Simulation summary

PtPdSi (space group Pnma)
functional: PBEsol
unit cell volume: 171.4 Å³
number of atoms in the cell: 12

La2CuGeN (space group P21/m)
functional: r2SCAN
cell volume V (10 atoms): 213.6 Å³

PbAs₂O₂Te₂ (space group R-3m)
functional: rVV10
conventional cell volume (hexagonal axes): 463.5 Å³
number of atoms in the cell: 21
volume per atom: 22.07 Å³

MgZnCl₂ (space group C2/m)
functional: r2SCAN
remark: doubtful: it relaxed to a cell whose proportions differ from the given one's by over 8%
unit cell volume: 213.1 Å³
number of formula units Z: 2

ordered GaSe₀.₅S₀.₅ (space group Pnma)
functional: r2SCAN+D4
cell volume V: 372.2 Å³
number of atoms in the cell: 16

Ag₂Pd₂Al₃ (space group Imm2)
functional: r2SCAN+D3(BJ)
volume of the conventional unit cell: 212.0 Å³
number of atoms in the cell: 14

zinc-blende SiGe (space group F-43m)
functional: revPBE
unit cell volume (8 atoms): 182.5 Å³

CrPdFe₄ (space group F-43m)
functional: HSEsol
volume of the conventional unit cell (24 atoms): 323.9 Å³

zinc-blende tin carbide
functional: LDA
cell volume: 123.7 Å³
number of formula units Z: 4

TiNH (space group P4/nmm)
functional: PET-MAD-S 1.6 (machine-learned potential)
volume of the unit cell (6 atoms): 57.44 Å³

Sc2ZrMg (space group Pmmm)
functional: PBEsol
unit cell volume: 91.14 Å³
number of formula units Z: 1
volume per atom: 22.79 Å³

europium(II) metaborate (EuB₂O₄) (space group Pbcn)
functional: r2SCAN
unit cell volume: 341.6 Å³
number of formula units Z: 4

Pt₂GeSn (space group Pmma)
functional: PET-OMat-S (machine-learned potential)
unit cell volume: 155.8 Å³
number of formula units Z: 2
volume per atom: 19.47 Å³

Cs₂NaTaS₄ (space group Fddd)
functional: r2SCAN
unit-cell volume: 2307 Å³
number of formula units Z: 8

CsPb₂S₂F (space group Cm)
functional: r2SCAN
conventional cell volume: 340.4 Å³
number of formula units Z: 2

CaSnCl₄ (space group C2/m)
functional: rev-vdW-DF2
cell volume: 342.9 Å³
number of atoms in the cell: 12
volume per atom: 28.58 Å³

Ba₃Fe₂O₆ (space group I4/mmm)
functional: r2SCAN+U
cell volume (22 atoms): 344.1 Å³

RbSrLuTeO₆ (space group F-43m)
functional: r2SCAN
conventional cell volume: 556.4 Å³
number of formula units Z: 4

Pd₃TlH (space group Pm-3m)
functional: r2SCAN+rVV10
volume of the conventional unit cell (Z = 1): 67.45 Å³

ScHf2Ge4VSe12 (space group P312)
functional: r2SCAN+rVV10
cell volume V (20 atoms): 497.2 Å³

Rb2AsCl5 (space group I4mm)
functional: PBEsol
unit cell volume: 489.1 Å³
number of formula units Z: 2

TaBO4 (space group I41/a)
functional: PBE
unit cell volume: 199.7 Å³
number of atoms in the cell: 24
volume per atom: 8.320 Å³

Ni₂SeS (space group R3m)
functional: r2SCAN
conventional cell volume (hexagonal axes): 540.4 Å³
number of formula units Z: 9
volume per atom: 15.01 Å³

ZnGa₂SiS₆ (space group P-4)
functional: r2SCAN+rVV10
conventional cell volume: 1665 Å³
number of formula units Z: 8